First-principles data

Crystal	Symmetry	Case	Theory	Result	measured
tetragonal Au4 In1 Pd4	I4/mmm, #139	-	r2SCAN	elongation of the equilibrium shape 1.08; flatness of the equilibrium shape 1; share of the equilibrium shape on its main form of face 59 %; mean surface energy of the equilibrium shape 1.191 J/m²; formation energy of a 5 nm particle -0.105 eV per atom; sphericity of the equilibrium shape 0.93	-
In0.3125Ga0.6875As0.9375Sb0.0625/In0.625Ga0.375As0.9375Sb0.0625 on InP(001)	-	-	HSE06+SOC	electron barrier from the first layer into the second -0.121 eV; hole barrier from the first layer into the second 0.002 eV; computed first layer's gap 0.556 eV; computed second layer's gap 0.437 eV	-
rhombohedral Ir2 Ni1 Sc4	R-3m, #166	-	r2SCAN	elastic constant (C11) 192 GPa; elastic constant (C12) 92.2 GPa; elastic constant (C13) 97.7 GPa; elastic constant (C33) 175 GPa; elastic constant (C44) 61.1 GPa; elastic constant (C14) 15.3 GPa	-
platinum(111) bonded to Al2SiO5(101)	-	-	r²SCAN+rVV10 with HSE06 band edges	electron barrier 3.53 eV	-
monoclinic Ge1 O5 Pb1 Zr1	C2/c, #15	-	r2SCAN	nearest neighbours (Ge–O) 1.75 Å; nearest neighbours (Zr–O) 2.03 Å; nearest neighbours (Pb–O) 2.32 Å	-
Pt	P63/mmc	-	LDA	density of states within about 0.2 eV of the Fermi level 1.776 states/eV per atom; mean Fermi velocity 3.354 10⁵ m/s; Drude plasma energy (mean over directions) 6.860 eV; Drude plasma energy (in the basal plane) 7.666 eV; Drude plasma energy (along c) 4.864 eV; resistivity times mean free path, ρλ (mean over directions) 4.574 10⁻¹⁶ Ω m²	Pt (Fm-3m): plasma energy 6.6 eV (300 K, infrared Drude fit)
triclinic Au1 Cu1 F4	P-1, #2	300 K	r2SCAN	median free path (heat carriers) 6.6 nm; median speed (heat carriers) 1.5 km/s; median lifetime (heat carriers) 4.3 ps	-
trigonal Cs1 F6 Hf1 Li1	P312, #149	-	SevenNet-0 (machine-learned potential)	lowest optical phonon at the zone centre (negative if imaginary) 43.95 cm⁻¹	-